GaN/InxGa1−xN (x = 0.125) heterojunction, pseudomorphic on ZnO(10−10) by HSE06 with spin–orbit coupling (remark: this method failed a lab check: barrier for holes) -> hole barrier from the first layer into the second -0.026 eV
AsN9 in #14 by BSE on r²SCAN -> linear dichroism of the N K edge 17.09 Mb, depth of the N K edge's first peak under the conduction band by the Bethe-Salpeter equation 4.5 eV
low-temperature argyrodite Cu8GeS6 by r²SCAN shifted to the HSE06 gap -> refractive index at long wavelengths 2.95, electronic permittivity 8.71, refractive index at 589 nm 3.36, birefringence at long wavelengths 0.104, birefringence at 589 nm 0.137, onset of direct absorption at 1 per μm 2.04 eV
rhombohedral CaCN2(01-12) deposited on hexagonal BN(0001) by r²SCAN+rVV10 -> work of separation 0.35 J/m², shortest distance across 2.98 Å, interface dipole 0.31 eV
AgCrP2Se6 in #5 by r²SCAN+rVV10 -> energy of formation -0.4 eV/atom
Ta5Re in #123 by DFT-PBEsol -> lowest optical phonon at the zone centre (negative if imaginary) 77.40 cm⁻¹
Mg2InGe in #11 by DFT (r2SCAN) -> shear modulus 22.5 GPa, Young's modulus 58.7 GPa, Poisson ratio 0.31, density 4.57 g/cm³, hydrostatic bulk modulus 49.8 GPa, universal anisotropy index 0.70
Ba2Ti4O9F2 in #12, hole carriers by r²SCAN with spin–orbit coupling (remark: The holes are so heavy that they may hop rather than move in bands, which the calculation assumes) -> Seebeck coefficient at 300 K (doping 1e+18 per cm³) 786 μV/K, Seebeck coefficient at 300 K (doping 1e+19 per cm³) 588 μV/K, Seebeck coefficient at 300 K (doping 1e+20 per cm³) 389 μV/K, Seebeck coefficient at 300 K (doping 1e+21 per cm³) 190 μV/K
SrAg3Rh4O12 in #204 by DFT (r2SCAN) -> nearest neighbours (Rh–O) 2.01 Å, nearest neighbours (Ag–O) 2.03 Å, nearest neighbours (Sr–O) 2.65 Å
MoCo2Ir in #63 by DFT (r2SCAN) -> electrons per atom (filled shells, Mo 4d) 5.3, band centre from the Fermi level (filled shells, Mo 4d) -3.39 eV, electrons per atom (filled shells, Co 3d) 7.8, band centre from the Fermi level (filled shells, Co 3d) -2.35 eV, electrons per atom (filled shells, Ir 5d) 7.9, band centre from the Fermi level (filled shells, Ir 5d) -3.73 eV
Ru3Ag2Ni7 in #156 by DFT (r2SCAN) -> calculated band gap 0.0 eV
Co3AgAl4 in #156 by rVV10 (remark: without LO-TO splitting) -> top optical phonon 340 cm-1
CuPdSbS3 in #19 by DFT (r2SCAN) -> elastic constant (C44) 19.8 GPa, elastic constant (C55) 31.5 GPa, elastic constant (C66) 32.3 GPa
orthorhombic CaBr2, hole carriers by r²SCAN with spin–orbit coupling -> Seebeck coefficient at 600 K (doping 1e+18 per cm³) 673 μV/K, Seebeck coefficient at 600 K (doping 1e+19 per cm³) 476 μV/K, Seebeck coefficient at 600 K (doping 1e+20 per cm³) 291 μV/K, Seebeck coefficient at 600 K (doping 1e+21 per cm³) 164 μV/K
BaCeCuSe2S in #63 by r²SCAN+rVV10 -> electron mass (along a) 0.42 m_e, electron mass (along b) 0.67 m_e, electron mass (along c) 0.97 m_e
RbGaAl2Cl8 in R-3 by r²SCAN+rVV10 -> energy of formation -1.8 eV/atom
Rb2IF7 in #15 by r²SCAN shifted to the HSE06 gap -> refractive index at 589 nm (at 19° from c) 1.64, refractive index at 589 nm (along b) 1.67, refractive index at 589 nm (at 59° from a) 1.68
non-crystalline 57.1HfO<sub>2</sub>·23.8Nb<sub>2</sub>O<sub>5</sub>·12.2La<sub>2</sub>O<sub>3</sub>·6.8SiO<sub>2</sub> by r²SCAN+rVV10 (remark: a learned potential made the glass; this method failed its lab check; its conductivities tend to be low) -> Allen-Feldman thermal conductivity (100 K) 0.389 W/(m K), Allen-Feldman thermal conductivity (150 K) 0.524 W/(m K), Allen-Feldman thermal conductivity (200 K) 0.623 W/(m K), Allen-Feldman thermal conductivity (250 K) 0.696 W/(m K), Allen-Feldman thermal conductivity (400 K) 0.817 W/(m K), Allen-Feldman thermal conductivity (500 K) 0.856 W/(m K)
Pd8Si2S in #12 by DFT (r2SCAN) -> resistivity times mean free path along worst axis 26.8 ×10⁻¹⁶ Ω m²
KAgH2 in I-42d by DFT (r2SCAN) -> distance to the next valence band 0.48 eV
CaAuZn2 in R3m by PET-MAD-S 1.6 (machine-learned potential) -> volume 21 Å³/atom
Ni2CrV3(PO4)6 in #1 by r²SCAN+U -> electron mass (at 12° from c) 14 m_e, electron mass (at 11° from the normal to the bc plane) 24 m_e, electron mass (at 15° from the normal to the ac plane) 33 m_e
LiAlWMo2O8 in Cmc21 by r²SCAN with the gap of HSE06, with independent particles -> film's extinction coefficient k at 633 nm 0.00, film's refractive index n at 633 nm 2.71
Sc4RhPd2 in #166 by DFT (r2SCAN) -> states at the Fermi level per eV per atom of its element (Sc 3d) 0.41, states at the Fermi level per eV per atom of its element (Rh 4d) 0.089, states at the Fermi level per eV per atom of its element (Pd 4d) 0.090
La6CoIrIn2 in I4/mmm by DFT (r2SCAN) -> width of hyperbolic range 0.00 eV, mean interband ε2 from 800 to 2500 nm 36
KAmSe4 in P4/nbm by r²SCAN+rVV10 -> net moment 1.0 μB/atom
ZnGa2S4 in #111, H(i) center, in the growth that favours it most by r²SCAN with HSE06 band edges -> formation energy with Fermi level in mid gap 1.19 eV
C15H12ClN5O in P21 by r²SCAN+rVV10 -> volume 10 Å³/atom
Cs3SmP2S8 in P21/c by r²SCAN+rVV10 -> mean Bader charge (Cs) 0.83 e, mean Bader charge (Sm) 1.97 e, mean Bader charge (P) 1.62 e, mean Bader charge (S) -0.96 e
VW2MoSi8 in Pmmm by r²SCAN+D3(BJ) -> energy of formation -0.4 eV/atom
amorphous S0.55As0.27Ge0.18 by hybrid DFT (HSE06) (remark: a learned potential made the glass) -> calculated gap without tail states 2.67 eV
Cr3GaC in Cmcm by DFT (r2SCAN) -> resistivity times mean free path along worst axis 39.7 ×10⁻¹⁶ Ω m²